Task: estimate the r2SCAN+U result for Ga3PuB4O12 (space group C2).
Answer: closest B–O contact distance 1.36 Å, closest Ga–O contact distance 1.92 Å and closest Pu–O contact distance 2.38 Å